When monoclinic Au2 In1 Pd7 Sn2 (Cm, No. 8) is calculated with r²SCAN, the ⟨d⟩ from the In site to its 12 NNs is 2.905 Å.